With r2SCAN, we obtain for SrMgCo2Ge2 (P-3m1) a principal EFG component V_zz at the Ge site of 1.27 ×10²¹ V/m², a quadrupole asymmetry parameter for germanium of 0.67, an abs(C_Q) for Ge of 6.02 MHz and a highest NQR transition frequency for Ge of 0.966 MHz.
With r2SCAN, we obtain for Pt2GaSi (Pmmn) a principal EFG component V_zz at the Ga site of 3.38 ×10²¹ V/m², a quadrupole asymmetry parameter for gallium of 0.89, an abs(C_Q) for Ga of 14.0 MHz, a highest NQR transition frequency for Ga of 7.85 MHz and a principal EFG component V_zz at the Si site of -0.67 ×10²¹ V/m².
Calculations on Pd8Sn2Bi (Immm) with r2SCAN yield a principal EFG component V_zz at the Sn site of 3.46 ×10²¹ V/m², a quadrupole asymmetry parameter for tin of 0.97, a principal EFG component V_zz at the Bi site of -10.2 ×10²¹ V/m², a quadrupole asymmetry parameter for bismuth of 0.82, an abs(C_Q) for Bi of 104 MHz and a highest NQR transition frequency for Bi of 16.3 MHz.
With r2SCAN, we obtain for ScHf2CuAu2Zn3 (Amm2) a principal EFG component V_zz at the Cu site of 2.30 ×10²¹ V/m², a quadrupole asymmetry parameter for copper of 0.40, an abs(C_Q) for Cu of 12.3 MHz and a highest NQR transition frequency for Cu of 6.28 MHz.
With r2SCAN, we obtain for SrCu4Si2 (I4/mcm) a principal EFG component V_zz at the Sr site of 11.8 ×10²¹ V/m², a quadrupole asymmetry parameter for strontium of 0.00, an abs(C_Q) for Sr of 86.7 MHz, a highest NQR transition frequency for Sr of 14.5 MHz, a principal EFG component V_zz at the Cu site of -2.46 ×10²¹ V/m² and a quadrupole asymmetry parameter for copper of 0.06.
With r2SCAN+rVV10, we obtain for MnSbTe2I (C2/m) a principal EFG component V_zz at the Sb site of -13.7 ×10²¹ V/m², a quadrupole asymmetry parameter for antimony of 0.10, an abs(C_Q) for Sb of 180 MHz, a highest NQR transition frequency for Sb of 53.8 MHz, a principal EFG component V_zz at the I site of -17.0 ×10²¹ V/m² and a quadrupole asymmetry parameter for iodine of 0.39.
With r2SCAN, we obtain for Pd5CuAg4 (P4/mmm) a principal EFG component V_zz at the Cu site of -1.09 ×10²¹ V/m², a quadrupole asymmetry parameter for copper of 0.00, an abs(C_Q) for Cu of 5.79 MHz and a highest NQR transition frequency for Cu of 2.89 MHz.
Calculations on Ge3SeS2 (P21/m) with r2SCAN+rVV10 yield a principal EFG component V_zz at the Se site of -4.45 ×10²¹ V/m² and a quadrupole asymmetry parameter for selenium of 0.59.
With r2SCAN, we obtain for YHfPt4Ga2 (P-6m2) a principal EFG component V_zz at the Y site of -5.34 ×10²¹ V/m², a quadrupole asymmetry parameter for yttrium of 0.00, a principal EFG component V_zz at the Hf site of -11.7 ×10²¹ V/m², a quadrupole asymmetry parameter for hafnium of 0.00, an abs(C_Q) for Hf of 951 MHz and a highest NQR transition frequency for Hf of 204 MHz.
With r2SCAN, we obtain for Ba2CoN2 (C2/m) a principal EFG component V_zz at the Co site of -3.41 ×10²¹ V/m², a quadrupole asymmetry parameter for cobalt of 0.49, an abs(C_Q) for Co of 34.7 MHz and a highest NQR transition frequency for Co of 7.24 MHz.
With r2SCAN, we obtain for FrCm(SeO4)2 (P-3) a principal EFG component V_zz at the Fr site of 13.9 ×10²¹ V/m², a quadrupole asymmetry parameter for francium of 0.00, a principal EFG component V_zz at the Se site of -6.01 ×10²¹ V/m² and a quadrupole asymmetry parameter for selenium of 0.00.
With r2SCAN+rVV10, we obtain for Na4Sc3UTe8 (R-3m) a principal EFG component V_zz at the Sc site of -0.47 ×10²¹ V/m², a quadrupole asymmetry parameter for scandium of 0.08, an abs(C_Q) for Sc of 2.52 MHz and a highest NQR transition frequency for Sc of 0.539 MHz.
Calculations on SrLaSi2 (Cmcm) with r2SCAN yield a principal EFG component V_zz at the Si site of 2.72 ×10²¹ V/m² and a quadrupole asymmetry parameter for silicon of 0.96.
With r2SCAN, we obtain for BaPt3P2 (C2/m) a principal EFG component V_zz at the Ba site of -2.40 ×10²¹ V/m², a quadrupole asymmetry parameter for barium of 0.42, an abs(C_Q) for Ba of 13.7 MHz, a highest NQR transition frequency for Ba of 7.03 MHz, a principal EFG component V_zz at the P site of 5.62 ×10²¹ V/m² and a quadrupole asymmetry parameter for phosphorus of 0.85.
With r2SCAN, we obtain for tricobalt boride (I-4) a principal EFG component V_zz at the B site of 0.28 ×10²¹ V/m², a quadrupole asymmetry parameter for boron of 0.34, an abs(C_Q) for B of 0.272 MHz and a highest NQR transition frequency for B of 0.138 MHz.
With r2SCAN+rVV10, we obtain for Rb2SrUS4 (P2/m) a principal EFG component V_zz at the Sr site of 3.73 ×10²¹ V/m², a quadrupole asymmetry parameter for strontium of 0.72, an abs(C_Q) for Sr of 27.5 MHz and a highest NQR transition frequency for Sr of 4.39 MHz.
Calculations on Mg14CrAl (Amm2) with r2SCAN yield a principal EFG component V_zz at the Cr site of 0.78 ×10²¹ V/m², a quadrupole asymmetry parameter for chromium of 0.19, an abs(C_Q) for Cr of 2.83 MHz, a highest NQR transition frequency for Cr of 1.42 MHz, a principal EFG component V_zz at the Al site of -0.39 ×10²¹ V/m² and a quadrupole asymmetry parameter for aluminum of 0.36.
Calculations on BaSrPt8B2 (P6/mmm) with r2SCAN yield a principal EFG component V_zz at the Ba site of 20.5 ×10²¹ V/m², a quadrupole asymmetry parameter for barium of 0.00, an abs(C_Q) for Ba of 117 MHz, a highest NQR transition frequency for Ba of 58.5 MHz, a principal EFG component V_zz at the Sr site of 9.81 ×10²¹ V/m² and a quadrupole asymmetry parameter for strontium of 0.00.
Calculations on silver gallium telluride (P-4m2) with r2SCAN+rVV10 yield a principal EFG component V_zz at the Ag site of -4.01 ×10²¹ V/m², a quadrupole asymmetry parameter for silver of 0.00, a principal EFG component V_zz at the Ga site of 0.84 ×10²¹ V/m², a quadrupole asymmetry parameter for gallium of 0.00, an abs(C_Q) for Ga of 3.49 MHz and a highest NQR transition frequency for Ga of 1.75 MHz.
Calculations on In2UBr4F2 (C2/m) with r2SCAN+rVV10 yield a principal EFG component V_zz at the In site of 1.73 ×10²¹ V/m², a quadrupole asymmetry parameter for indium of 0.88, an abs(C_Q) for In of 32.3 MHz, a highest NQR transition frequency for In of 5.03 MHz, a principal EFG component V_zz at the Br site of -10.5 ×10²¹ V/m² and a quadrupole asymmetry parameter for bromine of 0.39.
With r2SCAN, we obtain for ZrZnIn (P63/mmc) a principal EFG component V_zz at the Zr site of -12.2 ×10²¹ V/m², a quadrupole asymmetry parameter for zirconium of 0.00, an abs(C_Q) for Zr of 52.1 MHz, a highest NQR transition frequency for Zr of 15.6 MHz, a principal EFG component V_zz at the Zn site of 2.50 ×10²¹ V/m² and a quadrupole asymmetry parameter for zinc of 0.00.
Calculations on TlCuScF6 (C2) with r2SCAN+U yield a principal EFG component V_zz at the Sc site of 1.96 ×10²¹ V/m², a quadrupole asymmetry parameter for scandium of 0.70, an abs(C_Q) for Sc of 10.4 MHz and a highest NQR transition frequency for Sc of 2.12 MHz.
With r2SCAN, we obtain for BaTb2ZnO5 (Pnma) a principal EFG component V_zz at the Ba site of 11.6 ×10²¹ V/m², a quadrupole asymmetry parameter for barium of 0.00, an abs(C_Q) for Ba of 66.0 MHz, a highest NQR transition frequency for Ba of 33.0 MHz, a principal EFG component V_zz at the Zn site of 4.32 ×10²¹ V/m² and a quadrupole asymmetry parameter for zinc of 0.12.
With r2SCAN, we obtain for V2CAs (P63/mmc) a principal EFG component V_zz at the V site of 1.37 ×10²¹ V/m², a quadrupole asymmetry parameter for vanadium of 0.00, an abs(C_Q) for V of 1.72 MHz, a highest NQR transition frequency for V of 0.369 MHz, a principal EFG component V_zz at the C site of 0.31 ×10²¹ V/m² and a quadrupole asymmetry parameter for carbon of 0.00.
With r2SCAN+rVV10, we obtain for ZnSbO2Cl (P21/m) a principal EFG component V_zz at the Zn site of 4.19 ×10²¹ V/m², a quadrupole asymmetry parameter for zinc of 0.68, an abs(C_Q) for Zn of 12.4 MHz, a highest NQR transition frequency for Zn of 3.45 MHz, a principal EFG component V_zz at the Sb site of -31.2 ×10²¹ V/m² and a quadrupole asymmetry parameter for antimony of 0.19.
With r2SCAN, we obtain for SrLa2Ru (R-3m) a principal EFG component V_zz at the Sr site of 0.98 ×10²¹ V/m², a quadrupole asymmetry parameter for strontium of 0.00, an abs(C_Q) for Sr of 7.23 MHz, a highest NQR transition frequency for Sr of 1.20 MHz, a principal EFG component V_zz at the La site of 3.67 ×10²¹ V/m² and a quadrupole asymmetry parameter for lanthanum of 0.00.
With r2SCAN, we obtain for TaPd3Zn2 (P4/mmm) a principal EFG component V_zz at the Ta site of -1.11 ×10²¹ V/m², a quadrupole asymmetry parameter for tantalum of 0.00, an abs(C_Q) for Ta of 85.2 MHz, a highest NQR transition frequency for Ta of 18.3 MHz, a principal EFG component V_zz at the Zn site of -0.68 ×10²¹ V/m² and a quadrupole asymmetry parameter for zinc of 0.00.
Calculations on CaGa4O7 (C2/c) with r2SCAN yield a principal EFG component V_zz at the Ca site of -2.22 ×10²¹ V/m², a quadrupole asymmetry parameter for calcium of 0.25, an abs(C_Q) for Ca of 2.19 MHz and a highest NQR transition frequency for Ca of 0.466 MHz.
Calculations on Mg2Pd3In2 (R-3m) with r2SCAN yield a principal EFG component V_zz at the Mg site of -1.30 ×10²¹ V/m², a quadrupole asymmetry parameter for magnesium of 0.00, an abs(C_Q) for Mg of 6.26 MHz, a highest NQR transition frequency for Mg of 1.88 MHz, a principal EFG component V_zz at the In site of 12.1 ×10²¹ V/m² and a quadrupole asymmetry parameter for indium of 0.00.
Calculations on Y2RuGa (P4/mmm) with r2SCAN yield a principal EFG component V_zz at the Y site of 3.96 ×10²¹ V/m², a quadrupole asymmetry parameter for yttrium of 0.36, a principal EFG component V_zz at the Ru site of -1.56 ×10²¹ V/m², a quadrupole asymmetry parameter for ruthenium of 0.00, an abs(C_Q) for Ru of 17.3 MHz and a highest NQR transition frequency for Ru of 5.20 MHz.
With r2SCAN, we obtain for SrPdGa2Ge (Imm2) a principal EFG component V_zz at the Sr site of 0.66 ×10²¹ V/m², a quadrupole asymmetry parameter for strontium of 0.11, an abs(C_Q) for Sr of 4.90 MHz, a highest NQR transition frequency for Sr of 0.816 MHz, a principal EFG component V_zz at the Pd site of 3.37 ×10²¹ V/m² and a quadrupole asymmetry parameter for palladium of 0.05.
Calculations on calcium magnesium orthosilicate (Pnma) with r2SCAN yield a principal EFG component V_zz at the Ca site of -3.67 ×10²¹ V/m², a quadrupole asymmetry parameter for calcium of 0.99, an abs(C_Q) for Ca of 3.62 MHz, a highest NQR transition frequency for Ca of 0.694 MHz, a principal EFG component V_zz at the Mg site of 2.89 ×10²¹ V/m² and a quadrupole asymmetry parameter for magnesium of 0.98.